formula	symmetry	system	method	remark	result	experimental value
orthorhombic Ba3NbOP3	No. 62	-	r2SCAN+rVV10	-	ratio of bulk modulus to shear modulus 2.52; compressional wave velocity 4.05 km/s; shear sound velocity 2.06 km/s; average elastic wave velocity v_m 2.31 km/s; θ_Debye 221 K; glass limit of κ_lat 0.47 W m⁻¹ K⁻¹	-
tetragonal As2CaCu4	No. 136	-	r2SCAN	-	N(E_F) 0.19 per eV per atom	-
tetragonal Ga5V2	No. 127	-	r2SCAN	-	B_0 107 GPa	-
cubic yttrium(III) oxide	No. 206	Hf_Y–H_i complex	r2SCAN	-	ε(2+/0) − E_v 2.39 eV; acceptor ionization energy (0/-) 4.53 eV	-
Si0.95B0.05O1.975 glass	-	-	r2SCAN+rVV10	a learned potential made the glass	mass density 2.239 g/cm3; Young's modulus 64.511 GPa; average cation CN 3.951; average bond length d_avg 1.611 Å; energy of formation -2.948 eV per atom	-
antiperovskite Mn3AgN	Pm-3m	-	r2SCAN	-	imaginary dielectric function ε_2 (interband only) at 3 eV 12; imaginary dielectric function ε_2 (interband only) at 5 eV 7.5	-
monoclinic aluminum orthophosphate (AlPO4)	No. 13	-	DD-RSH-CAM+SOC	-	computed band gap 9.4 eV	AlPO4 (phase not stated): optical gap = 8.1 eV
rhombohedral Ag4BaCa2La	No. 166	-	r2SCAN	-	B_0 34 GPa	-